monoclinic SnPbBa (P2/m), start: r²SCAN; G0W0's levels and their symmetry (from r²SCAN, with HSE06's spin-orbit coupling); G0W0 class margin: 0.55 eV; E_inv (G0W0, negative for inverted bands): -2.03 eV